VOCl (Pmmn); r2SCAN+rVV10; interlayer sliding barrier 4.26 meV/Å^2
Mn7Sb10O18I8 (P-1); r2SCAN+U+rVV10; interlayer sliding barrier 6.10 meV/Å^2
HgW2S4 (R32); r2SCAN+rVV10; interlayer sliding barrier 0.15 meV/Å^2; interlayer sliding barrier (at the harder gap if there are two) 0.15 meV/Å^2
Cs2Th2As3 (R-3m); rev-vdW-DF2; interlayer sliding barrier 0.03 meV/Å^2; interlayer sliding barrier (at the harder gap if there are two) 0.03 meV/Å^2